DFT results

Calculations on YHf2N3 (P-3m1, no. 164) with derived from Eliashberg theory (on r2SCAN's linear response, with PBEsol's spin-orbit correction) yield a depairing critical current density in the clean limit of 43 MA/cm².